Calculated properties

According to TASK, Rb2MnCl5Br [I4mm] (remark: other calculations of this phase find no net moment) has a total magnetic moment of 3.00 μB per formula unit.

At the r2SCAN+rVV10 level, BaSrTh2N4 [R-3m] shows a total magnetic moment of 0.00 μB per formula unit.